DFT results

YLuAl2O6 in I-42m, No. 121 | DFT (PBEsol) | volume of the conventional unit cell (20 atoms) 198.9 Å³
GdCd$_{4}$O(BO$_{3}$)$_{3}$ in No. 8 | LAK | unit cell volume 446.8 Å³ | number of formula units Z 2
Ni$_{5}$GeSn in No. 123 | DFT (PBEsol) | cell volume (Z = 1) 89.87 Å³ | volume per atom 12.84 Å³
TaSeS in P3m1 | vdW-DF-cx | cell volume (3 atoms) 59.85 Å³
FeTi2S2Se2 in C2/m | DFT (PBEsol) | unit cell volume 219.2 Å³ | number of atoms in the cell 14
Tl$_{2}$GeClBr$_{3}$ in No. 71 | MACE-MPA-0 (machine-learned potential) | cell volume 486.6 Å³ | number of formula units Z 2 | volume per atom 34.76 Å³
In2GaAlSb4 in P-42m | DFT-LDA | unit cell volume 244.2 Å³ | number of formula units Z 1
CuAg in No. 129 | PET-MAD-S 1.6 (machine-learned potential) | volume of the unit cell (4 atoms) 57.62 Å³ | volume per atom 14.40 Å³
zinc-blende cadmium selenide | PBE+D4 | unit cell volume (Z = 4) 229.8 Å³ | volume per atom 28.72 Å³
PtCuAl$_{2}$ in No. 139 | PET-OMat-S (machine-learned potential) (remark: doubtful: it relaxed to a cell whose proportions differ from the given one's by over 8%) | unit cell volume (8 atoms) 111.9 Å³
ordered Cd$_{0.5}$Zn$_{0.5}$S in No. 8 | HSEsol | unit cell volume 348.4 Å³ | number of atoms in the cell 16
BInN$_{2}$ in No. 122 | DFT-LDA | volume of the unit cell 149.3 Å³ | number of atoms in the cell 16 | volume per atom 9.329 Å³
scheelite-type YVO4 in I41/a | r2SCAN meta-GGA | cell volume (Z = 4) 283.2 Å³
delafossite silver aluminate in No. 166 | DFT (PBEsol) | volume of the conventional unit cell (hexagonal axes) 131.9 Å³ | number of atoms in the cell 12
Cd$_{2}$SeTe in No. 160 | SevenNet-l3i5 (machine-learned potential) | cell volume V (hexagonal axes) 397.4 Å³ | number of formula units Z 3 | volume per atom 33.11 Å³
HgB$_{2}$Se$_{2}$ in No. 164 | r2SCANh | volume of the conventional unit cell 96.85 Å³ | number of formula units Z 1 | volume per atom 19.37 Å³
Ag$_{2}$NiAu in No. 65 | r2SCAN meta-GGA | cell volume V 124.5 Å³ | number of atoms in the cell 8
Nb$_{3}$WSi$_{2}$ in No. 5 | LAK | unit cell volume 392.9 Å³ | number of formula units Z 4
Zn$_{4}$SSe$_{2}$Te in No. 6 | PET-OMat-S (machine-learned potential) | volume of the unit cell (8 atoms) 193.4 Å³ | volume per atom 24.17 Å³
silica (SiO$_{2}$) in No. 20 | DFT (PBE) | unit cell volume 377.2 Å³ | number of atoms in the cell 24
calcium imide (CaNH) in No. 107 | r2SCAN meta-GGA | unit cell volume 70.20 Å³ | number of atoms in the cell 6
LiCaMg$_{3}$N$_{3}$ in No. 160 | r2SCAN+rVV10 | volume of the unit cell (hexagonal axes) 286.6 Å³ | number of formula units Z 3
Au$_{2}$Ag$_{3}$Zn$_{6}$ in No. 12 | DFT (PBEsol) | volume of the conventional unit cell 354.3 Å³ | number of formula units Z 2
Sc$_{2}$TaCo in No. 44 | DFT-LDA | unit-cell volume 136.0 Å³ | number of atoms in the cell 8
SrAg5 in P6/mmm | vdW-DF2 | unit cell volume 147.2 Å³ | number of formula units Z 1
PrScO3 in Pnma | PBE0 | conventional cell volume 261.8 Å³ | number of atoms in the cell 20
InNaO in No. 123 | DFT-LDA | conventional cell volume 47.12 Å³ | number of atoms in the cell 3
NiCu5 in P-3m1 | DFT (PBEsol) | volume of the conventional unit cell 66.87 Å³ | number of formula units Z 1
BeZnSi$_{2}$Sb$_{4}$ in No. 82 | SCAN0 | cell volume 406.9 Å³ | number of atoms in the cell 16 | volume per atom 25.43 Å³
Ag2Ga2GeO6 in C2/m | DFT (PBEsol) | unit cell volume 278.1 Å³ | number of atoms in the cell 22 | volume per atom 12.64 Å³
indium monosulfide (InS) in No. 58 | MACE-MPA-0 (machine-learned potential) (remark: doubtful: it relaxed to a cell whose proportions differ from the given one's by over 8%) | volume of the unit cell (Z = 4) 199.4 Å³ | volume per atom 24.92 Å³
AgAu$_{3}$Sn$_{4}$Sb$_{4}$ in No. 215 | HSE06 hybrid DFT | cell volume V 314.2 Å³ | number of atoms in the cell 12